crystal & space group & case & theory & remark & result & experiment \\
\hline
Na$_3$LaPa$_2$Te$_6$ & C2/m, #12 & - & r²SCAN+rVV10 & - & calculated band-gap energy (incl. SOC) 0.00 eV & - \\
NiPtP glass (atomic ratio Ni:Pt:P = 44:31:25) & - & - & r²SCAN & a learned potential made the glass & resistivity ρ at 300 K (Kubo-Greenwood) 141 micro-ohm cm & - \\
junction between ZnSe and Hg$_x$Mg$_{1-x}$S (x = 0.125), strained to GaAs (001) & - & - & HSE06+SOC & - & conduction band offset (second layer relative to the first layer) -0.067 eV; valence band offset (first layer relative to the second layer) 1.164 eV; calculated E$_g$(first layer) 2.318 eV; calculated E$_g$(second layer) 3.415 eV & - \\
AgTaS$_3$ & Cmcm, #63 & point defect F$_{S}$, 4c position, (x, y, z) = (0, 0.9, 0.25), growth chemical potentials minimizing the defect's E$_{form}$ & r²SCAN with HSE06 band edges & - & formation energy in the +1 charge state with the Fermi level at the valence band maximum 1.07 eV; formation energy in the 0 charge state with the Fermi level at the valence band maximum 1.43 eV & - \\
BaB2S6 & Cmce & at 300 K & r²SCAN & - & v$_{median}$ of heat carriers along the axis of smallest κ 1.5 km s⁻¹; median phonon lifetime (heat-carrying modes, minimum-κ direction) 22 ps & - \\
Ti$_6$Ga$_2$BC & Fm-3m, #225 & - & MS2 & - & density of states within about 0.4 eV of the Fermi energy 0.602 states/eV per atom & - \\
IrPt$_2$Al$_3$ & P4/mmm, #123 & - & r²SCAN & - & interband imaginary permittivity ε″ at 0.5 eV 57; interband imaginary permittivity ε″ at 0.75 eV 23; interband imaginary permittivity ε″ at 1 eV 20; interband imaginary permittivity ε″ at 1.25 eV 17; interband imaginary permittivity ε″ at 1.5 eV 11; interband imaginary permittivity ε″ at 2 eV 8.6 & - \\
TiMoSi & P4/nmm, #129 & - & HSE06 & - & V/N 15.2 Å3/atom & - \\
Y$_2$Fe$_{12}$P$_7$ & P-6, #174 & - & r²SCAN & - & magnetization M 0.00 μB per atom & - \\
C$_{12}$H$_{10}$CrO$_6$ & P2$_1$, #4 & - & r²SCAN+rVV10 & - & electron DOS mass m$_{de}$ 13 m₀; N$_C$ (300 K) 1.2e+21 per cm³; energy offset of the second conduction band from the first 0.00 eV; hole eff. mass 30 m₀; hole density-of-states effective mass 20 m₀; effective density of states in the valence band at 300 K 2.3e+21 per cm³ & - \\
BaC2O4·2H2O & P21/c & - & r²SCAN+rVV10 & - & CBM effective mass 4.90 m₀ & - \\
MgRh$_6$Al$_5$ & Immm, #71 & - & r²SCAN & - & interband imaginary permittivity ε″ at 3 eV 12; interband imaginary permittivity ε″ at 5 eV 4.6 & - \\
CeNiGe & P6$_3$/mmc, #194 & - & r²SCAN & - & average partial charge on cerium by Bader partitioning 1.50 e; average partial charge on nickel by Bader partitioning -0.56 e; average partial charge on germanium by Bader partitioning -0.94 e & - \\
InGa$_6$P$_7$ & Imm2, #44 & - & PBEsol & - & lowest optical phonon frequency at Γ (imaginary shown as negative) 57.02 1/cm; direction-averaged optical dielectric constant 10.80; n$_∞$ (orientational average) 3.286 & - \\
TlMgSbBr$_6$ & P312, #149 & 1 GPa & PBEsol & - & orientationally averaged effective hole mass (harmonic average) 1.685 m₀ & - \\
La$_2$TiRh$_3$As$_4$ & P-4m2, #115 & - & r²SCAN & - & d$_{NN}$(Rh–As) 2.45 Å; d$_{NN}$(Ti–As) 2.59 Å; d$_{NN}$(La–As) 3.22 Å & - \\
Ta2Nb4Au3C3 & C2/c & - & r²SCAN & - & formation enthalpy -0.48 eV atom⁻¹ & - \\
Cs$_2$TlMnBr$_6$ & Fm-3m, #225 & - & r²SCAN+U+rVV10 & - & electric field gradient V$_{zz}$ at Br 28.8 ×10²¹ V/m²; electric field gradient asymmetry η at the bromine nucleus 0.00; unsigned quadrupole coupling constant (QCC) of Br 215 MHz; maximum bromine nuclear quadrupole resonance (NQR) frequency 108 MHz & - \\
SrPtGeSi$_2$ & I4mm, #107 & - & r²SCAN & - & unsigned quadrupole coupling constant (QCC) of Ge 31.6 MHz; maximum germanium nuclear quadrupole resonance (NQR) frequency 5.26 MHz; electric field gradient V$_{zz}$ at Si 4.90 ×10²¹ V/m² & - \\
CuZnGa4 & I4/mcm & - & r²SCAN & - & shear modulus G 42.0 GPa; Young's modulus of elasticity 108 GPa; lateral contraction ratio ν 0.28; mass per unit volume 7.06 g/cm³; inverse volume compressibility 80.3 GPa; elastic anisotropy (universal index) 0.24 & - \\
interstitial F at the type-A NiSi$_2$(111)/Si(111) interface & - & sheet concentration of 1.95×10¹⁴ atoms/cm² & r²SCAN & another sort of site lies lower; a nearly equal site gives another shift; a lone dopant may differ; an idealized interface; this method failed its lab check & impurity energy at the interface relative to the Si interior -0.42 eV; energy of segregation to the interface from within NiSi$_2$ -1.73 eV; E(impurity in NiSi$_2$) − E(impurity in Si) 1.31 eV; Schottky barrier height change for electrons relative to the clean interface 0.01 eV & - \\
RhNiGe & F-43m, #216 & - & optB86b-vdW & - & V/N 14.6 Å3/atom & - \\
CdZnI4 & I-4 & - & r²SCANh & - & V/N 41.9 Å3/atom & - \\
ScZr$_4$Zn & P4/mmm, #123 & - & r²SCAN & - & shear modulus G 36.3 GPa; Young's modulus of elasticity 95.5 GPa; lateral contraction ratio ν 0.31; mass per unit volume 5.96 g/cm³; inverse volume compressibility 85.8 GPa; elastic anisotropy (universal index) 1.3 & - \\
CaMg$_2$F$_6$ & C2/m, #12 & - & r²SCAN+U, scaled to measurement & - & r²SCAN+U emission energy E$_{em}$ of Mn²⁺ 2.02 eV & - \\
HgBeTe2 & #122 & - & HSE06 & - & calculated smallest direct gap 1.89 eV; calculated band-gap energy (incl. SOC) 1.59 eV & - \\
Sc$_3$NSe & Cmcm, #63 & - & r²SCAN & - & number of 3d electrons per scandium atom in filled states 1.8; Sc 3d-band center vs. E$_F$ (occupied states) -2.10 eV; number of 2p electrons per nitrogen atom in filled states 4.2; N 2p-band center vs. E$_F$ (occupied states) -4.17 eV; number of 4p electrons per selenium atom in filled states 4.6; Se 4p-band center vs. E$_F$ (occupied states) -5.28 eV & - \\
lanthanum fluoride selenide & P-6m2, #187 & electron carriers & HSE06+SOC & - & S at carrier concentration 1e+18 cm⁻³ and T = 300 K -358 uV/K; S at carrier concentration 1e+19 cm⁻³ and T = 300 K -173 uV/K; S at carrier concentration 1e+20 cm⁻³ and T = 300 K -51 uV/K & - \\
silicon monoselenide & Pnma, #62 & - & AMSET without the carriers' screening of phonons (r²SCAN's bands fitted to HSE06's, with spin-orbit coupling) & - & ratio of POP to total scattering rate for electrons in the pristine crystal at T = 300 K 81 %; AMSET n-type PF_best/PF_worst at 300 K and the optimal doping for the best axis 2.1; maximum n-type power factor along the best axis at 300 K (AMSET) 25.8 μW/(cm K²); electrical conductivity σ calculated with AMSET for 10¹⁹ cm⁻³ electron doping at 300 K 263 S/cm; μ$_e$ (n = 10¹⁹ cm⁻³, 300 K, AMSET) 164 cm²/(V s) & - \\
KFePuS$_3$ & P2$_1$/m, #11 & - & r²SCAN+rVV10 & - & electric field gradient V$_{zz}$ at K -0.87 ×10²¹ V/m²; electric field gradient asymmetry η at the potassium nucleus 0.20; unsigned quadrupole coupling constant (QCC) of K 1.27 MHz; maximum potassium nuclear quadrupole resonance (NQR) frequency 0.639 MHz; electric field gradient V$_{zz}$ at Fe -6.40 ×10²¹ V/m²; electric field gradient asymmetry η at the iron nucleus 0.56 & - \\
BaLa2MnS5 & I4/mcm & (101) surface, ending in half a plane of S over S and La, from the bulk band edges & HSE06 & - & valence band maximum below the vacuum level 5.95 eV & - \\
gallium nitride & P4$_2$/mnm, #136 & - & r²SCAN & - & highest phonon frequency ω$_{max}$ 783 1/cm; highest LO phonon frequency at Γ 783 1/cm; mean phonon frequency 416 1/cm; Debye temperature from the first moment of the phonon density of states 798 K; largest gap in the phonon spectrum 35 1/cm; ZPVE 77.3 meV atom⁻¹ & GaN (P63mc): Debye temperature 600 K (298 K); GaN (wurtzite, P63mc): zone-centre LO phonon 745 cm⁻¹ (single crystal, E1, Raman) \\